Q: What does r2SCAN give for substitutional Cl on the S site (site 5 of 8) in rhombohedral TaNb2WS8 (space group #160) (1 in 24)?
A: The D(E) averaged from about 0.4 eV below to about 0.4 eV above EF is 0.486 states/eV per atom.